Simulation summary

r2SCAN meta-GGA gives La<sub>2</sub>Cu<sub>4</sub>InGa<sub>3</sub> (No. 115) a shear modulus μ of 37.3 GPa, a tensile modulus of 98.2 GPa, a Poisson's ratio of 0.32, a mass density of 7.44 g cm⁻³, a K of 89.5 GPa and a universal anisotropy index (5G_V/G<sub>R</sub> + K<sub>V</sub>/K<sub>R</sub> − 6) of 0.32.

r2SCAN shifted to the HSE06 gap predicts that CsSbTeO<sub>6</sub> (No. 149) has a refractive index perpendicular to the c axis at 589 nm of 1.75 and a RI at 589 nm (along c) of 1.71.

r2SCAN+U+rVV10 predicts that Cr(NH<sub>3</sub>)<sub>4</sub>ICl<sub>2</sub> (No. 12) has a ΔE<sub>hull</sub> of 0.0 meV per atom, a mass density of 2.29 g cm⁻³ and a formation energy with SOC of -0.659 eV/atom.

r2SCAN meta-GGA predicts that K2Ti(IO3)6 (R-3) (at 300 K) has a lattice thermal conductivity of 1.4 W/mK, an isotopically pure lattice thermal conductivity of 1.4 W/mK, a lattice thermal conductivity of a polycrystal with 100 nm grains of 1.2 W/mK, a phononic thermal diffusivity of 0.66 mm²/s, a ρc_v of 2.09 MJ/(m³ K) and a heat-capacity-weighted mean anharmonic linewidth relative to frequency (%) of 3.1.

r2SCAN meta-GGA gives ZrCuSiP (P4/nmm) a DOS within ~0.4 eV of E<sub>F</sub> of 0.171 states/eV per atom.

DFT (PBEsol) gives Ti<sub>4</sub>SiC<sub>2</sub>S (No. 187) (remark: without LO-TO splitting) a highest-frequency Γ mode without LO–TO splitting of 637 1/cm.

r2SCAN meta-GGA gives Y<sub>4</sub>GaN<sub>3</sub> (No. 194) a N(E<sub>F</sub>) of 0.22 per eV per atom.

r2SCAN+rVV10 gives BaSn<sub>3</sub>Te<sub>4</sub> (No. 65) (remark: has imaginary modes; without LO-TO splitting) a highest-frequency Γ mode without LO–TO splitting of 123 1/cm.